Computed values

According to r²SCAN, kappa-Hf₉W₄Co has a resistivity–MFP product of 27.4 10⁻¹⁶ Ω m², a minimum ρλ over the transport axes of 16.9 10⁻¹⁶ Ω m², a (ρλ)_max (worst axis) of 39.8 10⁻¹⁶ Ω m² and a current spin polarization P (majority minus minority) of 0.00 %.
According to r²SCAN, Ca₂YCu₃O₆ (#12) has a resistivity–MFP product of 22.9 10⁻¹⁶ Ω m², a minimum ρλ over the transport axes of 14.8 10⁻¹⁶ Ω m² and a current spin polarization P (majority minus minority) of 0.00 %.
At the r²SCAN level, TaW₂ (#69) shows a resistivity–MFP product of 9.4 10⁻¹⁶ Ω m², a minimum ρλ over the transport axes of 8.7 10⁻¹⁶ Ω m², a (ρλ)_max (worst axis) of 10.7 10⁻¹⁶ Ω m² and a current spin polarization P (majority minus minority) of 0.00 %.